First-principles data

C12H14N10O (#2) was studied in r2SCAN+rVV10, where its electric field gradient (EFG) Vzz at oxygen nuclei equals -14.1 ×10²¹ V/m², its oxygen electric field gradient (EFG) asymmetry parameter equals 0.87, its magnitude of e²qQ/h at the O site equals 8.71 MHz and its O NQR frequency ν_NQR (highest line) equals 2.35 MHz.

La5RhIn2 (#55) was studied in r²SCAN, where its electric field gradient (EFG) Vzz at rhodium nuclei equals 19.4 ×10²¹ V/m², its rhodium electric field gradient (EFG) asymmetry parameter equals 0.31, its electric field gradient (EFG) Vzz at indium nuclei equals 4.78 ×10²¹ V/m², its indium electric field gradient (EFG) asymmetry parameter equals 0.78, its magnitude of e²qQ/h at the In site equals 89.2 MHz and its In NQR frequency ν_NQR (highest line) equals 14.1 MHz.

Na2BaU2O7 (#139) was studied in r2SCAN+U, where its electric field gradient (EFG) Vzz at sodium nuclei equals 1.53 ×10²¹ V/m², its sodium electric field gradient (EFG) asymmetry parameter equals 0.00, its magnitude of e²qQ/h at the Na site equals 3.85 MHz, its Na NQR frequency ν_NQR (highest line) equals 1.92 MHz, its electric field gradient (EFG) Vzz at barium nuclei equals -2.77 ×10²¹ V/m² and its barium electric field gradient (EFG) asymmetry parameter equals 0.00.

RaAg2SnS4 (#23) was studied in r2SCAN+rVV10, where its electric field gradient (EFG) Vzz at silver nuclei equals -15.8 ×10²¹ V/m², its silver electric field gradient (EFG) asymmetry parameter equals 0.39, its electric field gradient (EFG) Vzz at radium nuclei equals 6.28 ×10²¹ V/m², its radium electric field gradient (EFG) asymmetry parameter equals 0.91, its electric field gradient (EFG) Vzz at tin nuclei equals 0.27 ×10²¹ V/m² and its tin electric field gradient (EFG) asymmetry parameter equals 0.17.

YInGe2 (P4/mmm) was studied in r²SCAN, where its electric field gradient (EFG) Vzz at yttrium nuclei equals -1.98 ×10²¹ V/m², its yttrium electric field gradient (EFG) asymmetry parameter equals 0.00, its electric field gradient (EFG) Vzz at indium nuclei equals 7.83 ×10²¹ V/m², its indium electric field gradient (EFG) asymmetry parameter equals 0.00, its magnitude of e²qQ/h at the In site equals 146 MHz and its In NQR frequency ν_NQR (highest line) equals 24.4 MHz.

USn2S5 (#15) was studied in r2SCAN+rVV10, where its electric field gradient (EFG) Vzz at tin nuclei equals 2.30 ×10²¹ V/m² and its tin electric field gradient (EFG) asymmetry parameter equals 0.99.

Co3Ga (#194) was studied in r²SCAN, where its electric field gradient (EFG) Vzz at cobalt nuclei equals -0.91 ×10²¹ V/m², its cobalt electric field gradient (EFG) asymmetry parameter equals 0.97, its magnitude of e²qQ/h at the Co site equals 9.21 MHz, its Co NQR frequency ν_NQR (highest line) equals 1.77 MHz, its electric field gradient (EFG) Vzz at gallium nuclei equals -0.59 ×10²¹ V/m² and its gallium electric field gradient (EFG) asymmetry parameter equals 0.00.

KPrTiO4 (#129) was studied in r²SCAN, where its electric field gradient (EFG) Vzz at potassium nuclei equals 1.63 ×10²¹ V/m², its potassium electric field gradient (EFG) asymmetry parameter equals 0.00, its magnitude of e²qQ/h at the K site equals 2.38 MHz and its K NQR frequency ν_NQR (highest line) equals 1.19 MHz.